DFT results

At the r²SCAN level, Zr3TiWMnGe3 [Immm] shows a net magnetic moment of 0.17 μB/formula unit. According to HSE, Co3S4Ta [P-43m] (remark: not the ground state) has a net magnetic moment of 6.0 μB/formula unit. According to WC, B2 CoZr [Pm-3m] (remark: not the ground state) has a net magnetic moment of 0.85 μB/formula unit. At the r²SCAN level, AuCaSn [F-43m] shows a net magnetic moment of 0.00 μB/formula unit. According to HSE, CrNa3O4 [I-42m] has a net magnetic moment of 1.00 μB/formula unit. At the r²SCAN level, AlNiO6Pr2 [R-3] (remark: another spin order may be lower) shows a net magnetic moment of 5.0 μB/formula unit. According to optB86b-vdW, Mn2NiPt9 [P-3m1] (remark: another spin order may be lower) has a net magnetic moment of 9.41 μB/formula unit. According to GGA-PBE, CrPt6V [Fm-3m] has a net magnetic moment of 3.91 μB/formula unit. At the r2SCAN+rVV10 level, CuIrTe4 [P21/c] shows a net magnetic moment of 0.00 μB/formula unit. At the r²SCAN level, tetragonal iron disilicide (remark: the magnetic order is undecided) shows a net magnetic moment of 0.15 μB/formula unit. According to r²SCAN, Ba3O5Zr [I4/mcm] has a net magnetic moment of 0.00 μB/formula unit. According to r²SCAN, Co2NiTi [P4/mmm] has a net magnetic moment of 1.81 μB/formula unit. At the r2SCAN+U+rVV10 level, Co5MnO12 [C2/m] shows a net magnetic moment of 0.00 μB/formula unit. At the LDA level, CuTiW [P4/nmm] shows a net magnetic moment of 0.00 μB/formula unit. According to r2SCAN+D4, As2GeSi [P3m1] has a net magnetic moment of 0.00 μB/formula unit. According to r2SCAN+U, Ca3Co2O5 [R-3m] (remark: the magnetic order is undecided) has a net magnetic moment of 0.00 μB/formula unit. At the rSCAN level, O4RuTi [P21/c] (remark: other calculations of this phase find no net moment) shows a net magnetic moment of 2.00 μB/formula unit. At the r2SCAN+rVV10 level, Mo3N5SiSn [R-3m] shows a net magnetic moment of 0.00 μB/formula unit. According to r2SCAN+U, AlInNi2O5 [Cmcm] has a net magnetic moment of 0.00 μB/formula unit. At the r²SCAN level, LiAl3As2Te2 [P-4m2] shows a net magnetic moment of 0.00 μB/formula unit. According to r2SCAN+D4, C16H28CuN2O2 [C2/c] (remark: another spin order may be lower) has a net magnetic moment of 1.00 μB/formula unit. According to revTPSS, filled skutterudite Fe4P12Pr (remark: 4f moments left out) has a net magnetic moment of 0.00 μB/formula unit. According to GGA-PBEsol, Fe2MnNi9 [P4/mmm] has a net magnetic moment of 14.85 μB/formula unit. According to GGA-PBEsol, Ag2BiCs [I41/amd] has a net magnetic moment of 0.00 μB/formula unit. According to r²SCAN, Ba4PtSr [Cmcm] has a net magnetic moment of 0.23 μB/formula unit. At the r²SCAN level, C3Hf8N4 [C2/m] shows a net magnetic moment of 0.00 μB/formula unit. At the r²SCAN level, UN [R-3m] shows a net magnetic moment of 0.00 μB/formula unit. At the HSEsol level, Ag2GeMgSe4 [I-4] shows a net magnetic moment of 0.00 μB/formula unit. At the r²SCAN level, Ba2O4Zr [P21/c] shows a net magnetic moment of 0.00 μB/formula unit. At the BEEF-vdW level, CePt [Cmcm] shows a net magnetic moment of 0.00 μB/formula unit. According to r²SCAN, FeNi2 [Immm] has a net magnetic moment of 4.21 μB/formula unit. According to r2SCAN+U, CaFeO4Sm [Aem2] (remark: 4f moments left out) has a net magnetic moment of 0.00 μB/formula unit.